compound; space group; case; lab value; functional; remark; result
beta-TaON; -; -; -; r2SCAN+D4; -; net magnetic moment 0.00 μB/atom
Ca3Mn3SnGe2; Cmme; -; -; r2SCAN+rVV10; -; "largest atomic moment 3.94 μB; magnetisation 0.00 T; lead of parallel spins over the best other order -287 meV per magnetic atom"
B4SbP3; P-43m; -; -; DFT-PBEsol; -; volume 13.0 Å³/atom
CsScSiO4; F-43m; -; -; DFT-r2SCAN; -; "density 3.17 g/cm³; energy above competing phases 17 meV/atom; cohesive energy 6.08 eV/atom"
KTlCl2; Fd-3m; -; -; r2SCAN+rVV10; -; "density 4.17 g/cm³; energy above competing phases 21 meV/atom; cohesive energy 3.21 eV/atom"
ZnPt; P-6m2; -; -; PW91; -; "density of states within about 0.2 eV of the Fermi level 0.475 states/eV per atom; mean Fermi velocity 7.422 10⁵ m/s; Drude plasma energy (mean over directions) 7.784 eV; Drude plasma energy (in the basal plane) 7.122 eV; Drude plasma energy (along c) 8.964 eV; resistivity times mean free path, ρλ (mean over directions) 7.519 10⁻¹⁶ Ω m²"
K2Al2As2O7; P-3m1; -; -; r2SCAN+rVV10; -; bulk modulus 63 GPa
Mn2PtAl; I4/mmm; -; -; DFT-r2SCAN; -; net magnetic moment 0.00 μB/atom
ScTi2AlC4; Immm; -; -; DFT-r2SCAN; -; "density 4.32 g/cm³; cohesive energy 6.45 eV/atom; states at Fermi level 0.36 per eV per atom"
2H-SiC; -; -2.4% uniaxial strain parallel to [0001]; -; revPBE; -; "energy relative to the unstrained cell 10.15 meV/atom; uniaxial stress, positive in tension -12.70 GPa"
Sr2ScHO3; I4mm; -; -; DFT-r2SCAN; -; formation energy -2.81 eV/atom
O3-NaFeO2; -; -; NaFeO2 (β, Pna21): ordered moment 4.2 μB (for Fe, 290 K); rSCAN; not the ground state; largest spin moment on one atom 4.115 μB
hydroromarchite (Sn3O2(OH)2); -; -; -; r2SCAN+rVV10; -; volume 15.3 Å³/atom
C14 YOs2; -; -; -; DFT-r2SCAN; -; bulk modulus 225 GPa
VNbCP; R3m; -; -; DFT-PBEsol; -; lowest optical phonon at the zone centre (negative if imaginary) 218.1 cm⁻¹
ThSiSe; I4/mmm; -; -; r2SCAN+rVV10; -; formation energy -1.37 eV/atom